Computed values

monoclinic IrPd2Bi4 [#12] by DFT (r2SCAN) => ħω_p 4.41 eV, root mean square (RMS) electron velocity on the Fermi surface 6.49 ×10⁵ m/s, product of resistivity and mean free path 17.8 ×10⁻¹⁶ Ω m², smallest principal plasma frequency 3.51 eV, max. plasma freq. 5.45 eV, ρλ product along the best axis 12.3 ×10⁻¹⁶ Ω m²
orthorhombic BaSnOTe [#62] by r²SCAN+rVV10 => theoretical E_g (direct) 1.33 eV, bandgap calculated with spin–orbit coupling (SOC) 1.25 eV
CoNiSb4 [P2/m] by DFT (r2SCAN) => cobalt electric field gradient (V_zz) -1.38 ×10²¹ V/m², asymmetry parameter η of the Co EFG tensor 0.27, Co NQCC (absolute value) 14.0 MHz, highest pure quadrupole resonance frequency of cobalt 2.97 MHz, nickel electric field gradient (V_zz) -1.95 ×10²¹ V/m², asymmetry parameter η of the Ni EFG tensor 0.06
orthorhombic CoSn2 (cobalt distannide) [#64] by DFT (r2SCAN) => density of states at the Fermi level 0.34 per eV per atom
rhombohedral Sr4HfO6 [#167] by DFT (r2SCAN) => total magnetic moment per atom 0.00 μ_B/atom
orthorhombic HfNbN2 [#25] by hybrid DFT (HSE06) => theoretical VBM–CBM gap 0.00 eV
trigonal Cr5S6 by DFT (r2SCAN) => total magnetic moment per atom 0.31 μ_B/atom; vs measured: saturation moment per atom 0.05 μB (ordered NiAs type, maximum value, in ferrimagnetic state above 158 K)
monoclinic Ta2PtSe7 (401) [#12], terminated by a half-occupied layer of Se, with a half-occupied layer of Se, Se, a half-occupied layer of Se, a half-occupied layer of Se and Ta4Pt2 beneath by r²SCAN+rVV10 => perpendicular relaxation of the outermost selenium atoms away from the slab's central plane -0.17 Å
monoclinic Sc4CoNi [#15] by DFT (r2SCAN) => cobalt electric field gradient (V_zz) -2.69 ×10²¹ V/m², asymmetry parameter η of the Co EFG tensor 0.48, Co NQCC (absolute value) 27.4 MHz, highest pure quadrupole resonance frequency of cobalt 5.72 MHz, nickel electric field gradient (V_zz) 3.05 ×10²¹ V/m², asymmetry parameter η of the Ni EFG tensor 0.84
orthorhombic MgHg2Zn2Te5 [#44] by SevenNet-0+D3(BJ) (machine-learned potential) => compression modulus 43 GPa
rhombohedral HgZnSSe [#160], -0.5% biaxial strain parallel to (0001) by hybrid DFT (HSE06) => theoretical direct band gap 0.657 eV
Ti4NbIn3 [P4/mmm], (301) surface by DFT (r2SCAN) => surface formation energy 1.75 J m-2
rhombohedral AgAsO3 [#148] by DFT (r2SCAN) => Froehlich coupling parameter of the electron polaron 1.32, electron-polaron binding energy E_b 68 meV, electron effective mass including polaronic renormalisation 0.36 m0, α_h 4.36, polaron binding energy E_p (holes) 235 meV, average energy of the polar longitudinal-optic modes 50 meV
triclinic Sr6Nb2O11 [#1] by DFT (r2SCAN) (remark: signs depend on the cell's orientation) => nonlinear optical coefficient d31 0.18 pm/V, nonlinear optical coefficient d13 -0.17 pm/V, nonlinear optical coefficient d14 0.02 pm/V, nonlinear optical coefficient d33 0.00 pm/V
Sc3As2 [P4/m] by DFT (r2SCAN) => 16 component of the elastic stiffness tensor in Voigt notation 5.6 GPa
tetragonal Mg2Be6Te7Se [#115] by HSE06 with spin-orbit coupling => Rashba character of the spin texture around the conduction band minimum in HSE06 0.00 %, HSE06 VBM valley splitting 0.000 meV, HSE06+SOC band gap indirectness (E_dir − E_g) 0.08 eV